* Mg-Zn-Al compound Mg3ZnAl3 [P63/m]: PET-MAD-S 1.6 (machine-learned potential) conventional cell volume 251.5 Å³, number of formula units Z 2
* Ta-Nb-Pt compound Ta4Nb3Pt [P4/mmm]: r²SCAN conventional cell volume (Z = 1) 140.3 Å³
* hexagonal antiperovskite Ba3SbN: r²SCAN conventional cell volume (Z = 2) 333.9 Å³
* Mn-Rh-Al compound MnRhAl2 [I4/mmm]: r²SCAN conventional cell volume 109.0 Å³, number of formula units Z 2
* lead neodymium vanadium oxide (PbNdV2O5) [P4/mmm]: GGA-PBEsol conventional cell volume 107.1 Å³, number of atoms in the cell 9
* AlB3N3P [Cm]: PBE+D3(BJ) conventional cell volume 176.2 Å³, number of formula units Z 2
* Pt-Rh compound PtRh [P-6m2]: AM05 conventional cell volume 28.50 Å³, number of atoms in the cell 2, volume per atom 14.25 Å³
* stannic fluoride [I4/mmm]: vdW-DF-cx conventional cell volume 138.9 Å³, number of atoms in the cell 10, volume per atom 13.89 Å³
* ordered NiSi0.5Ge0.5 [Pmc21]: MACE-MPA-0 (machine-learned potential) conventional cell volume (8 atoms) 102.9 Å³
* Cd3PbS2Te2 [Pm]: MACE-MPA-0 (machine-learned potential) conventional cell volume (8 atoms) 262.9 Å³
* ordered Hg0.5Cd0.25Zn0.25S [I-4]: r2SCAN+rVV10 conventional cell volume 379.2 Å³, number of atoms in the cell 16
* Zn6HgSe3Te4 [R3m]: r²SCAN conventional cell volume (hexagonal axes, 42 atoms) 1132 Å³
* Cd2Hg2S3Se [Pmm2]: PET-MAD-S 1.6 (machine-learned potential) conventional cell volume 212.9 Å³, number of formula units Z 1
* tantalum niobium selenide (TaNbSe8) [P422]: SevenNet-l3i5 (machine-learned potential) conventional cell volume 234.7 Å³, number of formula units Z 1, volume per atom 23.47 Å³
* Mg-Zr-Al compound Mg16ZrAl12 [I-43m]: r²SCAN conventional cell volume (58 atoms) 1126 Å³
* hcp Ni [P63/mmc]: MEAM (force field) conventional cell volume 21.87 Å³, number of atoms in the cell 2
* Sr2AlSbO6 [P4/mmm]: HSE conventional cell volume (Z = 1) 118.0 Å³
* Ga4P3As [Amm2]: vdW-DF-cx conventional cell volume 344.2 Å³, number of formula units Z 2
* svyatoslavite (CAS2): r²SCAN conventional cell volume (Z = 2) 332.0 Å³
* TaSnSi8C10 [Pm]: GGA-PBE conventional cell volume 228.5 Å³, number of atoms in the cell 20
* RbGeBrI2 [Cm]: MACE-MPA-0 (machine-learned potential) conventional cell volume 442.3 Å³, number of formula units Z 2, volume per atom 44.23 Å³
* wurtzite zinc monoselenide [P63mc]: GGA-PBEsol conventional cell volume 89.84 Å³, number of formula units Z 2
* Ra2Cu2CmNbO8 [P4/mmm]: r2SCAN+U conventional cell volume 194.6 Å³, number of atoms in the cell 14
* lanthanum copper oxysulfide [P4/nmm]: PET-OMAD-S (machine-learned potential) conventional cell volume 130.6 Å³, number of atoms in the cell 8, volume per atom 16.32 Å³
* phosphorus(III) iodide [R-3]: r2SCAN+rVV10 conventional cell volume (hexagonal axes) 925.9 Å³, number of formula units Z 6, volume per atom 38.58 Å³
* rubidium lanthanum sulfide (RbLaS2) [R-3m]: GGA-PBEsol conventional cell volume (hexagonal axes, Z = 3) 356.8 Å³
* Co-Al compound Co3Al [Immm]: GGA-PBE conventional cell volume (Z = 2) 92.40 Å³
* RuIr8(NH3)2(AsS)8(S2) [P21/c]: rev-vdW-DF2 conventional cell volume (70 atoms) 1001 Å³, volume per atom 14.30 Å³
* PaBrCl4 [Pnnm]: r2SCAN+rVV10 conventional cell volume (Z = 2) 430.6 Å³
* Ta-Mn-Cr compound TaMn3Cr2 [Cmmm]: r²SCAN (remark: doubtful) conventional cell volume (12 atoms) 174.5 Å³
* W-Co-Ir compound WCo2Ir [Cmcm]: r²SCAN conventional cell volume 201.6 Å³, number of atoms in the cell 16
* dialuminum tritelluride [Cc]: r²SCAN conventional cell volume 654.6 Å³, number of formula units Z 4